We ran rVV10 on ThOHI [No. 166] and found that its compression modulus is 47 GPa. We ran r²SCAN on Zr4NiGe [No. 124] and found that its Ni quadrupolar coupling constant CQ (absolute value) is 8.89 MHz, its max. NQR freq. (Ni) is 4.44 MHz, its Vzz(Ge) is 13.4 ×10²¹ V/m², its (Vxx − Vyy)/Vzz at the Ge site is 0.00, its Ge quadrupolar coupling constant CQ (absolute value) is 63.4 MHz and its max. NQR freq. (Ge) is 10.6 MHz. When ordered CoGa0.8Al0.2 [No. 123] is calculated with r²SCAN, the ωp is 4.31 eV, the root-mean-square Fermi velocity is 5.18 ×10⁵ m/s, the ρλ is 14.4 ×10⁻¹⁶ Ω m², the minimum unscreened plasma frequency is 3.07 eV, the maximum Drude plasma frequency is 4.81 eV and the ρλ product along the best axis is 11.3 ×10⁻¹⁶ Ω m². We ran PBEsol on GeS2 [No. 122] (+2% (100) biaxial strain, out-of-plane dimension fixed) (remark: doubtful) and found that its hole effective mass (harmonic mean over directions) is 0.603 m_0.